DFT results

At the r²SCAN+U level, Ca2GeO4 [Pnma] shows a ρ of 3.56 g/cc and an energy relative to competing phases of -34 meV/atom. Experimentally, it has a density of 3.53 g/cm³ (γ, olivine type).
At the DFT-r2SCAN level, As$_4$BaGe$_2$Rh$_2$ [I4/mcm] shows a ρ of 7.27 g/cc, an energy relative to competing phases of 181 meV/atom, a cohesive energy of 4.05 eV per atom and a density of states at the Fermi energy of 0.16 per eV per atom.
At the r²SCAN+rVV10 level, AlInSSe$_2$ [P3m1] shows a ρ of 4.59 g/cc, an energy relative to competing phases of 72 meV/atom and a cohesive energy of 3.83 eV per atom.
At the DFT-r2SCAN level, FeCoB metallic glass (atomic ratio Fe:Co:B = 37:31:32) (remark: a learned potential made the glass) shows a mass density of 7.50 g/cc.
At the r²SCANh level, As$_{16}$Be$_7$PtSn$_8$ [I$\bar{4}$] shows a ρ of 5.57 g/cc and an energy relative to competing phases of 67 meV/atom.
At the r²SCAN+U level, FeMoF7 [Imma] shows a ρ of 3.42 g/cc and an energy relative to competing phases of 43 meV/atom.
At the DFT-r2SCAN level, Ba2Pb3O8 [C2/m] shows a ρ of 7.37 g/cc, an energy relative to competing phases of 2 meV/atom and a cohesive energy of 4.40 eV per atom.
At the DFT-r2SCAN level, bcc indium (remark: elastically unstable) shows a ρ of 7.16 g/cc. Experiment gives In (distorted ccp, I4/mmm) a density of 7.31 g/cm³.
According to r²SCAN+U, BaNi4O8 [R-3m] has a ρ of 4.68 g/cc and an energy relative to competing phases of 48 meV/atom.
At the r²SCAN+rVV10 level, Mn$_3$Sn [Pmmn] shows a ρ of 7.39 g/cc, a cohesive energy of 3.53 eV per atom and a density of states at the Fermi energy of 0.652 per eV per atom.
According to r²SCAN+rVV10, a-Al$_{30.1}$Hf$_{6.7}$Sr$_{2.3}$O$_{60.9}$ (remark: a learned potential made the glass) has a mass density of 4.66 g/cc.
At the r²SCAN+rVV10 level, MgSb$_2$SiTe$_6$ [R$\bar{3}$m] shows a ρ of 5.91 g/cc, an energy relative to competing phases of 108 meV/atom, a cohesive energy of 2.93 eV per atom and a density of states at the Fermi energy of 0.18 per eV per atom.